compound	symmetry	functional	result
BaY2MnS5	I4/mcm	r²SCAN	critical temperature for antiferromagnetic order 78 K; T$_{ord}$ (mean field) 108 K; paramagnetic Curie temperature θ$_p$ -108 K; spin-wave bandwidth 11 meV; largest spin-wave velocity 8.7 km/s; spin-wave velocity along the slowest direction 4.9 km/s
Sr$_{11}$Os$_4$O$_{24}$	C2/c	r²SCAN	critical temperature for antiferromagnetic order 27 K; T$_{ord}$ (mean field) 50 K; paramagnetic Curie temperature θ$_p$ -3.1 K; spin-wave bandwidth 22 meV; largest spin-wave velocity 6.5 km/s; spin-wave velocity along the slowest direction 4.3 km/s
Sc$_3$FeAu$_2$	P4/mmm	r²SCAN	critical temperature for antiferromagnetic order 810 K; T$_{ord}$ (mean field) 1160 K; paramagnetic Curie temperature θ$_p$ 1020 K
SrRhRuO$_6$	P312	r²SCAN	critical temperature for antiferromagnetic order 284 K; T$_{ord}$ (mean field) 532 K; paramagnetic Curie temperature θ$_p$ -445 K; spin-wave bandwidth 290 meV; largest spin-wave velocity 28 km/s; spin-wave velocity along the slowest direction 7.1 km/s
BaLaMnO$_4$	Pnma	r²SCAN+U	critical temperature for antiferromagnetic order 25 K; T$_{ord}$ (mean field) 48 K; paramagnetic Curie temperature θ$_p$ -64 K; spin-wave bandwidth 6.1 meV; largest spin-wave velocity 2.9 km/s; spin-wave velocity along the slowest direction 1.4 km/s
Rb$_2$TcI$_4$Cl$_2$	C2/m	r²SCAN+rVV10	critical temperature for antiferromagnetic order 12 K; T$_{ord}$ (mean field) 28 K; paramagnetic Curie temperature θ$_p$ -56 K; spin-wave bandwidth 7.2 meV; largest spin-wave velocity 6.2 km/s
CrTiSbO$_6$	P4$_2$nm	r²SCAN+U	critical temperature for antiferromagnetic order 5.3 K; T$_{ord}$ (mean field) 8.2 K; paramagnetic Curie temperature θ$_p$ -18 K; spin-wave bandwidth 1.8 meV; largest spin-wave velocity 0.92 km/s; spin-wave velocity along the slowest direction 0.61 km/s